DFT results

We ran r²SCAN on the (013) face of TiV2Cr (Immm) and found that its work function φ is 3.8 eV.